Calculated properties

r2SCAN+rVV10 run on glassy HfO2–Al2O3–TiO2 (69.4 mol% HfO2, 17.6 mol% Al2O3, 12.9 mol% TiO2) (remark: a learned potential made the glass) finished: ε∞ = 4.01, static dielectric constant ε0 = 16.6